First-principles data

With r2SCAN, we obtain for Cs2K2Au2O (space group C2/m) a m_e* at 20° from c of 0.37 mₑ, an electron effective mass at 20° from [101] of 0.47 mₑ and a m_e* along b of 0.64 mₑ.
Calculations on Na2CuSbS3 (space group P2_1/c) with r2SCAN yield an electron effective mass in a direction tilted 4 degrees from the a axis of 0.13 mₑ, a m_e* along b of 1.6 mₑ and an electron effective mass at 4° from c* of 2.1 mₑ.
With r²SCAN+rVV10, we obtain for C14H12O6S3 (space group C2/c) a m_e* along b of 1.5 mₑ, a m_e* at 2° from c of 2.2 mₑ and an effective mass of conduction electrons along a direction inclined 2° to the reciprocal lattice vector a* of 41 mₑ.
Calculations on BaCa2VF8 (space group P2/m) with r²SCAN+U yield an electron effective mass at 7° from c* of 0.54 mₑ, a m_e* along b of 0.59 mₑ and an electron effective mass in a direction tilted 7 degrees from the a axis of 0.64 mₑ.
With r²SCAN+rVV10, we obtain for InPuCl5 (space group C2/c) a m_e* along b of 7.1 mₑ and a m_e* at 11° from c of 12 mₑ.
With r2SCAN, we obtain for Zn2AlAsO6 (space group C2/c) an electron effective mass at 6° from c* of 0.34 mₑ and an electron mass transverse to that direction of 0.32 mₑ.
Calculations on NaTlBeCl4 (space group P2_1/m) with r²SCAN+rVV10 yield a m_e* at 2° from c of 0.73 mₑ, a m_e* along b of 1.1 mₑ and an effective mass of conduction electrons along a direction inclined 2° to the reciprocal lattice vector a* of 1.1 mₑ.
Calculations on Na3AuS2 (space group R-3c) with r2SCAN yield an in-plane (ab) electron effective mass of 1.7 mₑ and an electron effective mass along the c axis of 0.19 mₑ.
With r2SCAN, we obtain for NaHg2F5 (space group Cmcm) an electron effective mass along the c axis of 0.49 mₑ, an a-axis electron effective mass of 0.52 mₑ and a m_e* along b of 0.56 mₑ.
Calculations on TlSi3BO8 (space group P-1) with r2SCAN yield an electron effective mass in a direction tilted 5 degrees from the a axis of 0.83 mₑ, a m_e* at 14° from b of 5.9 mₑ and an electron effective mass at 6° from c* of 20 mₑ.
Calculations on Ce3CuGeS7 (space group P6_3) with r2SCAN yield an in-plane (ab) electron effective mass of 22 mₑ and an electron effective mass along the c axis of 9.7 mₑ.
Calculations on InCrO4 (space group Cmcm) with r²SCAN+U yield an a-axis electron effective mass of 3.0 mₑ, a m_e* along b of 6.4 mₑ and an electron effective mass along the c axis of 19 mₑ.
Calculations on LaMg2CrN4 (space group Pmn2_1) with r2SCAN yield a m_e* along b of 1.2 mₑ, an electron effective mass along the c axis of 2.1 mₑ and an a-axis electron effective mass of 39 mₑ.
With r²SCAN+rVV10, we obtain for LiGaI4 (space group P21/c) a conduction-band effective mass along the bc-plane normal of 1.1 mₑ, a m_e* along b of 1.5 mₑ and an electron effective mass along the c axis of 2.0 mₑ.
Calculations on Mg2MnSc2S6 (space group C2/m) with r2SCAN yield an electron effective mass at 2° from [101] of 0.54 mₑ, a m_e* along b of 0.62 mₑ and an electron effective mass at 2° from [10−1] of 2.0 mₑ.
With r²SCAN+rVV10, we obtain for PrTbH2Br4 (space group P-6m2) an in-plane (ab) electron effective mass of 2.7 mₑ and an electron effective mass along the c axis of 3.5 mₑ.